DFT results

Calculations on Al2Co2YLi [Imm2, No. 44] with r2SCAN yield a net magnetization of 0.38 μB/atom.
Calculations on GaPt2Ba2 [C2/c, No. 15] with r2SCAN yield a modulus of rigidity of 23.7 GPa, a modulus of elasticity of 63.1 GPa, a Poisson's ratio σ of 0.33, a mass per unit volume of 9.46 g/cm³, a B of 61.2 GPa and a universal anisotropy of 0.24.
With r2SCAN, we obtain for V3P [I-4, No. 82] a V-3d N(EF) per eV per V atom of 0.87 and a P-3p N(EF) per eV per P atom of 0.047.
Calculations on mobile electrons in TaAgS3 [Cmcm, No. 63] with r2SCAN + SOC (remark: The undoped crystal's own electrons and holes change the coefficient by 10 μV/K or more up to 10¹⁹ per cm³ at 300 K, up to 10²⁰ at 600 K and up to 10²⁰ at 900 K, and the second set's often at heavier doping and lower temperature too. Those values, of which some even have their sign reversed, hang on the gap, and on giving electrons and holes the same relaxation time. r2SCAN usually makes a gap too narrow. HSE06 gives these bands a gap of 0.41 eV) yield a largest ratio of power factor to scattering time at room temperature with a thermopower of at least 100 μV/K in magnitude of 2.6 ×10¹⁰ W/(m K² s), a largest ratio of power factor to scattering time at 600 K with a thermopower of at least 100 μV/K in magnitude of 8.2 ×10¹⁰ W/(m K² s) and a largest ratio of power factor to scattering time at 900 K with a thermopower of at least 100 μV/K in magnitude of 19 ×10¹⁰ W/(m K² s).
Calculations on Mo2Se5 [P1, No. 1] with r2SCAN+rVV10 yield a mass per unit volume of 6.34 g/cm³, a formation energy ΔEcp relative to the most competing phases of 25 meV atom⁻¹ and an E_coh of 4.27 eV atom⁻¹.
Calculations on La5SeS4 [Immm] with r2SCAN+rVV10 yield a wavelength of the dip in reflectivity of 520 nm and a reflectance at the dip minimum of 17 %.
Calculations on Ti2Ca2BaH14 [I4/mmm, No. 139] (at 600 kelvin) with r2SCAN yield a phonon frequency at 50% of cumulative κ_lat (grain size 100 nm) of 70 cm^-1 and a phonon frequency at 90% of cumulative κ_lat (grain size 100 nm) of 213 cm^-1.
With r2SCAN+rVV10, we obtain for TaHgCs2Br6 [Pmmn, No. 59] a ΘCW of -1.0 K.